DFT results

Crystal  Symmetry  Functional  Remark  net magnetization [Bohr magnetons per atom]
trigonal CaGaSnH  P3m1  r2SCAN+rVV10  -  0.00
Hf3VN4  Pm-3m  PBE  not the ground state  0.26
tetragonal TlCuS  P4/nmm  HSE06+D3  -  0.00
monoclinic RbTiF5  C2/m  r2SCAN  -  0.00
orthorhombic Hg5Sn3  Cmcm  r2SCAN  -  0.00
Sn2SeBr2  Pmn21  r2SCAN+rVV10  -  0.00
cubic Ra2YSbO6  Fm-3m  r2SCAN+rVV10  -  0.00
LiHF2  Pnnm  r2SCAN  -  0.00